| compound | space group | theory | result |
|---|---|---|---|
| ordered NaBr0.2Cl0.8 | #166 | Boltzmann equation in r2SCAN | share of the lattice thermal conductivity that is tunnelling between modes at 300 K by the Boltzmann equation in r2SCAN 13 %; mean lattice thermal conductivity in r2SCAN at 300 K 2.54 W/(m K); ratio of the best direction's lattice thermal conductivity to the worst's at 300 K by the Boltzmann equation in r2SCAN 1.43; lattice thermal conductivity in its worst direction at 300 K by the Boltzmann equation in r2SCAN 1.97 W/(m K); mean width of the phonons, as a share of their frequency, at 300 K by the Boltzmann equation in r2SCAN 3.9 % |
| LuAlCO | #156 | DFT-r2SCAN | share of the lattice thermal conductivity that is tunnelling between modes at 300 K by the Boltzmann equation in r2SCAN 1 %; ratio of the best direction's lattice thermal conductivity to the worst's at 300 K by the Boltzmann equation in r2SCAN 1.44; lattice thermal conductivity in its worst direction at 300 K by the Boltzmann equation in r2SCAN 15.55 W/(m K); mean width of the phonons, as a share of their frequency, at 300 K by the Boltzmann equation in r2SCAN 1.1 %; lattice thermal conductivity in its best direction at 300 K by the Boltzmann equation in r2SCAN 22.38 W/(m K); free path beyond which half of the heat is carried at 300 K by the Boltzmann equation in r2SCAN 90.9 nm |
| NiSi3P4 | I-42m | DFT-r2SCAN | share of the lattice thermal conductivity that is tunnelling between modes at 300 K by the Boltzmann equation in r2SCAN 0.0 %; ratio of the best direction's lattice thermal conductivity to the worst's at 300 K by the Boltzmann equation in r2SCAN 1.15; lattice thermal conductivity in its worst direction at 300 K by the Boltzmann equation in r2SCAN 41.98 W/(m K); mean width of the phonons, as a share of their frequency, at 300 K by the Boltzmann equation in r2SCAN 0.4 %; lattice thermal conductivity in its best direction at 300 K by the Boltzmann equation in r2SCAN 48.48 W/(m K); free path beyond which half of the heat is carried at 300 K by the Boltzmann equation in r2SCAN 225.8 nm |
| α-CuGaO2 | - | DFT-r2SCAN | share of the lattice thermal conductivity that is tunnelling between modes at 300 K by the Boltzmann equation in r2SCAN 0.0 %; ratio of the best direction's lattice thermal conductivity to the worst's at 300 K by the Boltzmann equation in r2SCAN 1.78; lattice thermal conductivity in its worst direction at 300 K by the Boltzmann equation in r2SCAN 23.55 W/(m K); mean width of the phonons, as a share of their frequency, at 300 K by the Boltzmann equation in r2SCAN 1.6 %; lattice thermal conductivity in its best direction at 300 K by the Boltzmann equation in r2SCAN 41.83 W/(m K); free path beyond which half of the heat is carried at 300 K by the Boltzmann equation in r2SCAN 118.3 nm |